Computed values

zinc-blende BeSe by PBEsol -> volume of the conventional unit cell 135.4 Å³, number of formula units Z 4
ZnNiZrO₅ [Cc] by r²SCAN+U -> volume of the conventional unit cell 331.2 Å³, number of formula units Z 4
TiV₄B₆ [Cmmm] by r2SCAN -> volume of the conventional unit cell 194.5 Å³, number of atoms in the cell 22
TiNb₃C₂ [P3m1] by SevenNet-0 (machine-learned potential) -> volume of the conventional unit cell 84.22 Å³, number of atoms in the cell 6
TiReOsSb [P4/nmm] by r²SCAN+rVV10 -> volume of the conventional unit cell (Z = 2) 124.6 Å³
MgAl₂O₄ spinel [Fd-3m] by PBEsol -> volume of the conventional unit cell (56 atoms) 532.6 Å³, volume per atom 9.510 Å³
RhCu₂Al [F-43m] by PET-OMat-S (machine-learned potential) -> volume of the conventional unit cell 206.7 Å³, number of formula units Z 4, volume per atom 12.92 Å³
As2S3 [Pnma] by HSE06+D3 -> volume of the conventional unit cell (Z = 4) 406.6 Å³, volume per atom 20.33 Å³
LiCdInS₃ [C2/m] by HSE06+D3 -> volume of the conventional unit cell (48 atoms) 1066 Å³
SnGe₃ [C2] by PET-MAD-S 1.6 (machine-learned potential) -> volume of the conventional unit cell 622.0 Å³, number of formula units Z 6
BaNbP₂ [R-3m] by r2SCAN -> volume of the conventional unit cell (hexagonal axes, Z = 3) 270.9 Å³
Na₆PdSn₂ [R-3m] by r2SCAN -> volume of the conventional unit cell (hexagonal axes, Z = 3) 742.0 Å³, volume per atom 27.48 Å³
MgPdP [P-62m] by r2SCAN -> volume of the conventional unit cell 140.1 Å³, number of atoms in the cell 9
VW₂CN₂ [Amm2] by LDA -> volume of the conventional unit cell (Z = 2) 114.2 Å³
Rb₄TlCl₅ [I4/m] by r²SCAN+rVV10 -> volume of the conventional unit cell (Z = 2) 688.4 Å³
MoPt [P-6m2] by r²SCAN+SOC -> volume of the conventional unit cell 30.44 Å³, number of atoms in the cell 2, volume per atom 15.22 Å³
wurtzite InP by GFN1-xTB (tight binding) -> volume of the conventional unit cell 106.8 Å³, number of formula units Z 2, volume per atom 26.70 Å³
ordered TaS₁.₅Se₀.₅ [P3m1] by optB88-vdW -> volume of the conventional unit cell 122.5 Å³, number of atoms in the cell 6
η-AuSn₄ [Ccce] by r2SCAN -> volume of the conventional unit cell (20 atoms) 509.6 Å³, volume per atom 25.48 Å³
Al4BNAs4 [R3m] by HSE06 -> volume of the conventional unit cell (hexagonal axes, Z = 3) 547.9 Å³
MgNi₂Ga [P6₃/mmc] by r²SCAN+rVV10 -> volume of the conventional unit cell 109.0 Å³, number of atoms in the cell 8, volume per atom 13.63 Å³
fluorite ThO₂ by optB88-vdW -> volume of the conventional unit cell 177.2 Å³, number of formula units Z 4
CrRuF6 [R-3] by r²SCAN+U -> volume of the conventional unit cell (hexagonal axes) 286.3 Å³, number of formula units Z 3, volume per atom 11.93 Å³
Ir₄PtAl₅ [P4/mmm] by r2SCAN -> volume of the conventional unit cell 136.5 Å³, number of atoms in the cell 10, volume per atom 13.65 Å³
T′-La₂CuO₄ by PBEsol -> volume of the conventional unit cell 196.0 Å³, number of formula units Z 2
RaCu [R-3m] by r²SCAN+rVV10 -> volume of the conventional unit cell (hexagonal axes) 441.6 Å³, number of formula units Z 6
MgTa2Se4 [Pnnm] by r2SCAN -> volume of the conventional unit cell 286.9 Å³, number of formula units Z 2
Hf₄AgCu [P4/mmm] by MS-B86bl -> volume of the conventional unit cell (Z = 1) 115.7 Å³
Ti3Ni4 [I4/mmm] by r2SCAN -> volume of the conventional unit cell 181.5 Å³, number of atoms in the cell 14
SrCa₂Te₃ [P-3m1] by PET-OMAD-S (machine-learned potential) -> volume of the conventional unit cell 196.2 Å³, number of formula units Z 1
MgSnPAs [I2₁2₁2₁] by r2SCAN -> volume of the conventional unit cell 420.5 Å³, number of atoms in the cell 16
TiMoN [P3m1] by PET-OMat-S (machine-learned potential) -> volume of the conventional unit cell (3 atoms) 36.90 Å³